First-principles data

## VSiSe$_3$ [No. 148], double counting: following, bands: r2scan, kelvin: 600
r2SCAN+DMFT at 600 K, paramagnetic results
max. long-lived local moment m$_z$ (DMFT, PM phase): 2.09 μB
largest unscreened (instantaneous) local moment along one axis within DMFT: 2.40 μB

## copper metaborate CuB₂O₄, u: 8.4, double counting: following, bands: pbesol, kelvin: 600
PBEsol+DMFT at 600 K with U = 8.4 eV, paramagnetic results
max. long-lived local moment m$_z$ (DMFT, PM phase): 0.87 μB
largest unscreened (instantaneous) local moment along one axis within DMFT: 0.94 μB